First-principles data

formula & space group & functional & remark & result \\
\hline
TlDyCdCl6 & P-31c & r²SCAN+rVV10 shifted to the HSE06 gap & 4f levels left out & direct absorption onset at α = 1 μm⁻¹ 5.01 eV; calculated onset energy in excess of the band gap E$_g$ 0.34 eV; direct absorption onset at α = 10 μm⁻¹ 5.72 eV; α$_{direct}$ at λ = 589 nm 0.00 per μm; ideal PCE at 0.5 μm absorber thickness (direct transitions only) 0.0 % \\
Cs$_4$F$_{10}$Pb$_3$ & I4/mmm & r²SCAN shifted to the HSE06 gap + SOC & - & direct absorption onset at α = 1 μm⁻¹ 3.09 eV; calculated onset energy in excess of the band gap E$_g$ 0.00 eV; direct absorption onset at α = 10 μm⁻¹ 4.54 eV; α$_{direct}$ at λ = 589 nm 0.00 per μm; ideal PCE at 0.5 μm absorber thickness (direct transitions only) 3.4 % \\
CClN$_3$Sm$_2$ & Cmmm & r²SCAN shifted to the HSE06 gap & 4f levels left out & direct absorption onset at α = 1 μm⁻¹ 3.48 eV; calculated onset energy in excess of the band gap E$_g$ 0.80 eV; direct absorption onset at α = 10 μm⁻¹ 4.47 eV; α$_{direct}$ at λ = 589 nm 0.00 per μm; ideal PCE at 0.5 μm absorber thickness (direct transitions only) 0.9 % \\
Cs$_2$Fe(SO$_4$)$_2$·6H$_2$O & P2$_1$/c & r²SCAN+U shifted to the HSE06 gap & - & direct absorption onset at α = 1 μm⁻¹ 6.46 eV; calculated onset energy in excess of the band gap E$_g$ 2.15 eV; direct absorption onset at α = 10 μm⁻¹ 8.16 eV; α$_{direct}$ at λ = 589 nm 0.00 per μm; ideal PCE at 0.5 μm absorber thickness (direct transitions only) 0.0 % \\
Pb(BF4)2 & C2/m & r²SCAN shifted to the HSE06 gap + SOC & - & direct absorption onset at α = 1 μm⁻¹ 7.27 eV; calculated onset energy in excess of the band gap E$_g$ 0.44 eV; direct absorption onset at α = 10 μm⁻¹ 7.32 eV; α$_{direct}$ at λ = 589 nm 0.00 per μm; ideal PCE at 0.5 μm absorber thickness (direct transitions only) 0.0 % \\
PbCrPaO6 & P312 & r²SCAN shifted to the HSE06 gap & - & direct absorption onset at α = 1 μm⁻¹ 3.37 eV; calculated onset energy in excess of the band gap E$_g$ 0.51 eV; direct absorption onset at α = 10 μm⁻¹ 3.60 eV; α$_{direct}$ at λ = 589 nm 0.00 per μm; ideal PCE at 0.5 μm absorber thickness (direct transitions only) 1.9 % \\
C$_{14}$H$_{12}$CuN$_6$NiO$_2$ & C2/c & r²SCAN+rVV10 shifted to the HSE06 gap & - & direct absorption onset at α = 1 μm⁻¹ 4.73 eV; calculated onset energy in excess of the band gap E$_g$ 0.89 eV; α$_{direct}$ at λ = 589 nm 0.00 per μm; ideal PCE at 0.5 μm absorber thickness (direct transitions only) 0.0 % \\
RbK2PrV2O8 & P-3m1 & r²SCAN shifted to the HSE06 gap & 4f levels left out & direct absorption onset at α = 1 μm⁻¹ 5.06 eV; calculated onset energy in excess of the band gap E$_g$ 0.07 eV; direct absorption onset at α = 10 μm⁻¹ 5.35 eV; α$_{direct}$ at λ = 589 nm 0.00 per μm; ideal PCE at 0.5 μm absorber thickness (direct transitions only) 0.0 % \\
C6H18Cl2N18NiO4 & P3 & r²SCAN+rVV10 shifted to the HSE06 gap & - & direct absorption onset at α = 1 μm⁻¹ 5.48 eV; calculated onset energy in excess of the band gap E$_g$ 0.03 eV; direct absorption onset at α = 10 μm⁻¹ 6.60 eV; α$_{direct}$ at λ = 589 nm 0.00 per μm; ideal PCE at 0.5 μm absorber thickness (direct transitions only) 0.0 % \\
Li$_2$Mg$_3$MnO$_6$ & C2/m & r²SCAN+U shifted to the HSE06 gap & - & direct absorption onset at α = 1 μm⁻¹ 3.95 eV; calculated onset energy in excess of the band gap E$_g$ 0.67 eV; direct absorption onset at α = 10 μm⁻¹ 4.10 eV; α$_{direct}$ at λ = 589 nm 0.00 per μm; ideal PCE at 0.5 μm absorber thickness (direct transitions only) 0.1 % \\
BaF$_6$SrZn & P$\bar{3}$1c & r²SCAN shifted to the HSE06 gap & - & direct absorption onset at α = 1 μm⁻¹ 8.53 eV; calculated onset energy in excess of the band gap E$_g$ 1.08 eV; direct absorption onset at α = 10 μm⁻¹ 9.07 eV; α$_{direct}$ at λ = 589 nm 0.00 per μm; ideal PCE at 0.5 μm absorber thickness (direct transitions only) 0.0 % \\
CaO$_8$SrW$_2$ & I$\bar{4}$m2 & r²SCAN shifted to the HSE06 gap & - & direct absorption onset at α = 1 μm⁻¹ 6.24 eV; calculated onset energy in excess of the band gap E$_g$ 0.15 eV; direct absorption onset at α = 10 μm⁻¹ 6.64 eV; α$_{direct}$ at λ = 589 nm 0.00 per μm; ideal PCE at 0.5 μm absorber thickness (direct transitions only) 0.0 % \\
O$_8$SSb$_2$Te & P$\bar{1}$ & r²SCAN shifted to the HSE06 gap & - & direct absorption onset at α = 1 μm⁻¹ 4.88 eV; calculated onset energy in excess of the band gap E$_g$ 0.22 eV; direct absorption onset at α = 10 μm⁻¹ 4.98 eV; α$_{direct}$ at λ = 589 nm 0.00 per μm; ideal PCE at 0.5 μm absorber thickness (direct transitions only) 0.0 % \\
CoGa$_2$O$_4$ & P4$_1$22 & r²SCAN+U shifted to the HSE06 gap & - & direct absorption onset at α = 1 μm⁻¹ 4.00 eV; calculated onset energy in excess of the band gap E$_g$ 1.15 eV; direct absorption onset at α = 10 μm⁻¹ 4.76 eV; α$_{direct}$ at λ = 589 nm 0.00 per μm; ideal PCE at 0.5 μm absorber thickness (direct transitions only) 0.5 % \\
Cs$_3$LaN$_{18}$ & P$\bar{1}$ & r²SCAN shifted to the HSE06 gap & - & direct absorption onset at α = 1 μm⁻¹ 5.09 eV; calculated onset energy in excess of the band gap E$_g$ 0.06 eV; direct absorption onset at α = 10 μm⁻¹ 5.20 eV; α$_{direct}$ at λ = 589 nm 0.00 per μm; ideal PCE at 0.5 μm absorber thickness (direct transitions only) 0.0 % \\
NaYbAs2O7 & C2 & r²SCAN shifted to the HSE06 gap & - & direct absorption onset at α = 1 μm⁻¹ 5.21 eV; calculated onset energy in excess of the band gap E$_g$ 0.00 eV; direct absorption onset at α = 10 μm⁻¹ 9.38 eV; α$_{direct}$ at λ = 589 nm 0.00 per μm; ideal PCE at 0.5 μm absorber thickness (direct transitions only) 0.0 % \\
C6H14F4N2O2Zr & P-1 & r²SCAN+rVV10 shifted to the HSE06 gap & - & direct absorption onset at α = 1 μm⁻¹ 6.17 eV; calculated onset energy in excess of the band gap E$_g$ 0.05 eV; direct absorption onset at α = 10 μm⁻¹ 6.23 eV; α$_{direct}$ at λ = 589 nm 0.00 per μm; ideal PCE at 0.5 μm absorber thickness (direct transitions only) 0.0 % \\
Na$_2$O$_6$Pd$_2$Zn & C2/m & r²SCAN shifted to the HSE06 gap & - & direct absorption onset at α = 1 μm⁻¹ 3.11 eV; calculated onset energy in excess of the band gap E$_g$ 0.09 eV; direct absorption onset at α = 10 μm⁻¹ 3.51 eV; α$_{direct}$ at λ = 589 nm 0.00 per μm; ideal PCE at 0.5 μm absorber thickness (direct transitions only) 3.2 % \\
Cl$_5$K$_2$NORu & Pnma & r²SCAN shifted to the HSE06 gap & - & direct absorption onset at α = 1 μm⁻¹ 3.51 eV; calculated onset energy in excess of the band gap E$_g$ 0.15 eV; direct absorption onset at α = 10 μm⁻¹ 4.33 eV; α$_{direct}$ at λ = 589 nm 0.00 per μm; ideal PCE at 0.5 μm absorber thickness (direct transitions only) 0.8 % \\
C$_4$H$_{10}$N$_8$NiS$_2$ & C2/c & r²SCAN+rVV10 shifted to the HSE06 gap & - & direct absorption onset at α = 1 μm⁻¹ 4.30 eV; calculated onset energy in excess of the band gap E$_g$ 0.00 eV; direct absorption onset at α = 10 μm⁻¹ 5.15 eV; α$_{direct}$ at λ = 589 nm 0.00 per μm; ideal PCE at 0.5 μm absorber thickness (direct transitions only) 0.0 % \\
CaO$_4$SnZn & Imma & r²SCAN shifted to the HSE06 gap & - & direct absorption onset at α = 1 μm⁻¹ 4.59 eV; calculated onset energy in excess of the band gap E$_g$ 1.23 eV; direct absorption onset at α = 10 μm⁻¹ 5.23 eV; α$_{direct}$ at λ = 589 nm 0.00 per μm; ideal PCE at 0.5 μm absorber thickness (direct transitions only) 0.1 % \\
F$_{12}$Na$_6$Tl & R$\bar{3}$ & r²SCAN shifted to the HSE06 gap & - & direct absorption onset at α = 1 μm⁻¹ 3.62 eV; calculated onset energy in excess of the band gap E$_g$ 0.85 eV; direct absorption onset at α = 10 μm⁻¹ 4.01 eV; α$_{direct}$ at λ = 589 nm 0.00 per μm; ideal PCE at 0.5 μm absorber thickness (direct transitions only) 1.5 % \\
C18H16CdN14O2 & P-1 & r²SCAN+rVV10 shifted to the HSE06 gap & - & direct absorption onset at α = 1 μm⁻¹ 4.34 eV; calculated onset energy in excess of the band gap E$_g$ 0.05 eV; direct absorption onset at α = 10 μm⁻¹ 4.34 eV; α$_{direct}$ at λ = 589 nm 0.00 per μm; ideal PCE at 0.5 μm absorber thickness (direct transitions only) 0.0 % \\
C$_3$H$_{10}$N$_2$O$_5$ & Pna2$_1$ & r²SCAN+rVV10 shifted to the HSE06 gap & - & direct absorption onset at α = 1 μm⁻¹ 5.89 eV; calculated onset energy in excess of the band gap E$_g$ 0.07 eV; direct absorption onset at α = 10 μm⁻¹ 6.17 eV; α$_{direct}$ at λ = 589 nm 0.00 per μm; ideal PCE at 0.5 μm absorber thickness (direct transitions only) 0.0 % \\